First-principles data

| Compound | Space group | Theory | VBM quasiparticle weight Z | Quasiparticle renormalization factor Z at the CBM |
|---|---|---|---|---|
| Cu$_{3}$PO$_{4}$ | I$\bar{4}$2m, No. 121 | GW (G₀W₀@HSE06) | 0.74 | 0.84 |